Computed values

## Ni4Nb5P4 in I4/m
r2SCAN results
remark: +1.66 eV and +1.04 eV on other faces
C adsorption energy (r2SCAN): 1.64 eV